Computed values

## AgAu3Si [Amm2]
r²SCAN results
CIE L*: 85
a*: -1
b* (CIELAB color): 4
CIELAB chroma C*: 4

## yttrium molybdate [Pba2]
r²SCAN results
elastic tensor component C11: 75.1 GPa
elastic tensor component C12: 15.9 GPa
elastic tensor component C13: 31.2 GPa
elastic tensor component C22: 86.9 GPa
elastic tensor component C23: 33.3 GPa
elastic tensor component C33: 114 GPa

## (11-20) ordered Sc0.5In0.5N surface [P3m1], film 8.9 angstroms in thickness
MACE-MPA-0 (machine-learned potential) results
γ_surf: 1.34 J/m^2

## Nb2OF8 [P2/c]
r2SCAN+rVV10 results
E above hull: 42 meV atom⁻¹
cohesive energy per atom: 5.42 eV per atom
theoretical density: 3.77 g/cm³

## lithium selenide [Fdd2]
r²SCAN results
remark: without LO-TO splitting
top zone-centre optical mode: 426 cm^-1

## CoTi4Se8 [C2/m]
r²SCAN results
N_3d(EF) of Co in states/(eV·Co atom): 0.24
N_3d(EF) of Ti in states/(eV·Ti atom): 0.87
N_4p(EF) of Se in states/(eV·Se atom): 0.079

## VF3 [I41/a]
r2SCAN+U results
mean V spin magnetic moment including the spin polarization it induces: 2 μ_B

## BaZnSn [P63/mmc], negative charge carriers (e⁻)
r2SCAN + SOC results
remark: The undoped crystal's own electrons and holes change the coefficient by 10 μV/K or more up to 10²¹ per cm³ at 300 K, up to 10²¹ at 600 K and up to 10²¹ at 900 K, and the second set's often at heavier doping and lower temperature too. Those values hang on the overlap, and on giving electrons and holes the same relaxation time. r2SCAN can close a real gap
S (600 K, doping 1e+19 cm⁻³): -10 uV/K
S (600 K, doping 1e+20 cm⁻³): -13 uV/K
S (600 K, doping 1e+21 cm⁻³): -31 uV/K

## Ag3CuF6 [P21/c]
r2SCAN and HSE06 results
wavenumber ν̃ of the most intense IR line: 438 cm^-1
integrated IR intensity (strongest peak): 403 km/mol
combined IR intensity of all vibrational modes: 1850 km/mol
frequency of the highest polar LO mode: 484 cm^-1

## Sr3InN3 [P63/m]
r²SCAN results
Fröhlich polaron constant α of conduction electrons: 0.720
polaron binding energy for electrons: 35 meV
m*_pol (electron): 0.25 m0
average longitudinal optical (LO) phonon energy: 48 meV

## PtTi3Se6 [R-3]
HSE results
calculated band gap with SOC: 0.00 eV

## Mg2SeS [R-3m]
r²SCAN results
percentage lattice strain Δa/a at 1% volume dilatation: 0.34
percentage lattice strain Δc/c at 1% volume dilatation: 0.33

## CuPt-ordered GaAlAs2 [R3m], at 1 GPa
r²SCAN results
wavenumber of the lowest-lying optical phonon at the Brillouin zone centre (negative if imaginary): 67.56 cm^-1
direction-averaged lattice contribution to the thermal conductivity at 300 K: 44.56 W/(m·K)
κL (⊥ c, 300 K): 46.70 W/(m·K)
lattice thermal conductivity κL along c at 300 K: 40.28 W/(m·K)
mean κ_lat of the monoisotopic crystal at T = 300 K: 45.36 W/(m·K)
observed: Al0.5Ga0.5As (alloy, F-43m) at ambient pressure: thermal conductivity = 11 W/(m K) (alloy)

## (0 2 1) Ta10Ni2Rh3 surface [Pnnm], non-spin-polarized
r²SCAN results
electron work function: 3.99 eV

## MgCd2Hg2Te5 [I-4m2], +2% uniaxial strain along [001], other dimensions held
r2SCANh results
calculated minimum direct energy gap: 0.986 eV

## InGe [Fd-3m]
TPSS results
electronic density of states near the Fermi level (within about 0.2 eV): 0.520 states/eV per atom